Within r²SCAN+rVV10, cubic MgAg(100) grown on tetragonal TiAl3(112) is found to have a work of separation of 2.33 J/m², a shortest distance across of 2.58 Å and a contact potential of -0.0237 eV.
Within r²SCAN+rVV10, rhombohedral AlF3(01-12) grown on rhombohedral Al2O3(01-12) is found to have a work of separation of 1.53 J/m², a shortest distance across of 1.72 Å and an interface dipole of 3.14 eV.